Compound; Symmetry; Theory; n(Nb 4d) per atom summed over filled states; Band center ε_4d − E_VBM of occupied Nb states [eV]; n(Se 4p) per atom summed over filled states; Band center ε_4p − E_VBM of occupied Se states [eV]; n(O 2p) per atom summed over filled states; Band center ε_2p − E_VBM of occupied O states [eV]
Nb2O2(Se2O5)(SeO3)2; Pc, #7; r2SCAN; 2.6; -4.28; 2.0; -5.18; 4.8; -3.02